Simulation summary

| compound | symmetry | functional | electrons per atom (filled shells, C 2p) | band centre from the valence band top (filled shells, C 2p) [eV] | electrons per atom (filled shells, P 3p) | band centre from the valence band top (filled shells, P 3p) [eV] | electrons per atom (filled shells, O 2p) | band centre from the valence band top (filled shells, O 2p) [eV] |
|---|---|---|---|---|---|---|---|---|
| C₆H₁₆FeN₂O₆P₂ | P-1 | r2SCAN+rVV10 | 3.0 | -6.26 | 2.6 | -4.16 | 4.4 | -5.47 |